We ran r2SCAN+rVV10 on the 121Sb Mössbauer parameters of triclinic ZnSb2H4F16 (P-1) and found that its antimony isomer shift referenced to InSb is 9.84 mm/s, its signed quadrupole coupling constant (QCC) of Sb is 5.00 mm/s, its Vzz at the Sb nucleus is -11.4 ×10²¹ V/m² and its electric field gradient asymmetry η at the antimony nucleus is 0.56.
We ran r²SCAN on the 121Sb Mössbauer parameters of famatinite Cu3SbS4 and found that its antimony isomer shift referenced to InSb is -1.21 mm/s, its signed quadrupole coupling constant (QCC) of Sb is -0.23 mm/s, its Vzz at the Sb nucleus is 0.52 ×10²¹ V/m² and its electric field gradient asymmetry η at the antimony nucleus is 0.00.
We ran r2SCAN+rVV10 on the 121Sb Mössbauer parameters of monoclinic CsSbS2 (P21/c) and found that its antimony isomer shift referenced to InSb is -4.07 mm/s, its signed quadrupole coupling constant (QCC) of Sb is 12.46 mm/s, its Vzz at the Sb nucleus is -28.4 ×10²¹ V/m² and its electric field gradient asymmetry η at the antimony nucleus is 0.64.
When the 121Sb Mössbauer spectrum of La5Bi4Sb (I4/m) is calculated with r2SCAN+rVV10, the antimony isomer shift referenced to InSb is 1.08 mm/s, the signed quadrupole coupling constant (QCC) of Sb is -0.33 mm/s, the Vzz at the Sb nucleus is 0.76 ×10²¹ V/m² and the electric field gradient asymmetry η at the antimony nucleus is 0.00.
When the 121Sb Mössbauer parameters of trigonal AcFeSbO6 (P-31c) is calculated with r²SCAN, the antimony isomer shift referenced to InSb is 7.86 mm/s, the signed quadrupole coupling constant (QCC) of Sb is -2.96 mm/s, the Vzz at the Sb nucleus is 6.76 ×10²¹ V/m² and the electric field gradient asymmetry η at the antimony nucleus is 0.59.
When the 121Sb Mössbauer spectrum of Pt9Si2Sb (P4/mmm) is calculated with r²SCAN, the antimony isomer shift referenced to InSb is 0.46 mm/s, the signed quadrupole coupling constant (QCC) of Sb is -2.47 mm/s, the Vzz at the Sb nucleus is 5.64 ×10²¹ V/m² and the electric field gradient asymmetry η at the antimony nucleus is 0.00.
When the 121Sb Mössbauer parameters of tetragonal Ag6AuSb (P4/mmm) is calculated with r²SCAN, the antimony isomer shift referenced to InSb is -1.53 mm/s, the signed quadrupole coupling constant (QCC) of Sb is 2.44 mm/s, the Vzz at the Sb nucleus is -5.57 ×10²¹ V/m² and the electric field gradient asymmetry η at the antimony nucleus is 0.00.
When the 121Sb Mössbauer spectrum of Au2Sn2Sb (Cc) is calculated with r2SCAN+rVV10, the antimony isomer shift referenced to InSb is -2.18 mm/s, the signed quadrupole coupling constant (QCC) of Sb is 3.77 mm/s, the Vzz at the Sb nucleus is -8.59 ×10²¹ V/m² and the electric field gradient asymmetry η at the antimony nucleus is 0.72.
We ran r2SCAN+rVV10 on the 121Sb Mössbauer parameters of orthorhombic Tl5SbS4Cl2 (Amm2) and found that its antimony isomer shift referenced to InSb is 2.40 mm/s, its signed quadrupole coupling constant (QCC) of Sb is 1.10 mm/s, its Vzz at the Sb nucleus is -2.51 ×10²¹ V/m² and its electric field gradient asymmetry η at the antimony nucleus is 0.36.
We ran r²SCAN on the 121Sb Mössbauer parameters of hexagonal ordered TiSb0.5P0.5 (P63/mmc) and found that its antimony isomer shift referenced to InSb is 0.92 mm/s, its signed quadrupole coupling constant (QCC) of Sb is 4.03 mm/s, its Vzz at the Sb nucleus is -9.18 ×10²¹ V/m² and its electric field gradient asymmetry η at the antimony nucleus is 0.00.
We ran r2SCAN+rVV10 on the 121Sb Mössbauer parameters of orthorhombic Sr2MgBiSb (Cmc21) and found that its antimony isomer shift referenced to InSb is 1.34 mm/s, its signed quadrupole coupling constant (QCC) of Sb is 3.90 mm/s, its Vzz at the Sb nucleus is -8.90 ×10²¹ V/m² and its electric field gradient asymmetry η at the antimony nucleus is 0.13.
When the 121Sb Mössbauer spectrum of ZnSb (Imm2) is calculated with r2SCAN+rVV10, the antimony isomer shift referenced to InSb is -0.24 mm/s, the signed quadrupole coupling constant (QCC) of Sb is -14.59 mm/s, the Vzz at the Sb nucleus is 33.3 ×10²¹ V/m² and the electric field gradient asymmetry η at the antimony nucleus is 0.10.